Simulation summary

* Ag₂CaO₄ [I4₁/a]: r2SCAN electron polaron coupling constant α 1.19, polaron binding energy E_pol (electron) 58 meV, e⁻ polaron eff. mass 2.4 m0, hole Fröhlich parameter α_h 1.95, hole polaron binding energy 97 meV, m_pol (holes) 6.0 m0
* orthorhombic lithium thioindate: r2SCAN electron polaron coupling constant α 0.914, polaron binding energy E_pol (electron) 39 meV, e⁻ polaron eff. mass 0.40 m0, hole Fröhlich parameter α_h 1.78, hole polaron binding energy 76 meV, m_pol (holes) 1.9 m0
* ordered RuSe₀.₅S₁.₅ [P2₁]: r2SCAN electron polaron coupling constant α 0.135, polaron binding energy E_pol (electron) 5.9 meV, e⁻ polaron eff. mass 0.37 m0, average energy of the polar longitudinal-optic modes 44 meV
* Li2Ba3V2O7Cl4 [C2/m]: r2SCAN electron polaron coupling constant α 14.3, average energy of the polar longitudinal-optic modes 31 meV
* AgNa₂Sb [Cmcm]: r2SCAN+rVV10 and r2SCAN electron polaron coupling constant α 0.619, polaron binding energy E_pol (electron) 12 meV, e⁻ polaron eff. mass 0.43 m0, hole Fröhlich parameter α_h 0.632, hole polaron binding energy 12 meV, m_pol (holes) 0.50 m0
* SnNaP [P6₃mc]: r2SCAN+rVV10 and r2SCAN electron polaron coupling constant α 0.465, polaron binding energy E_pol (electron) 13 meV, e⁻ polaron eff. mass 0.33 m0, hole Fröhlich parameter α_h 0.740, hole polaron binding energy 22 meV, m_pol (holes) 0.65 m0
* double perovskite MgCa₂TeO₆: r2SCAN electron polaron coupling constant α 2.34, polaron binding energy E_pol (electron) 164 meV, e⁻ polaron eff. mass 0.93 m0, average energy of the polar longitudinal-optic modes 68 meV
* LiCs₂PO₄ [Cmc2₁]: r2SCAN electron polaron coupling constant α 3.44, polaron binding energy E_pol (electron) 126 meV, e⁻ polaron eff. mass 0.95 m0, hole Fröhlich parameter α_h 16.4, average energy of the polar longitudinal-optic modes 35 meV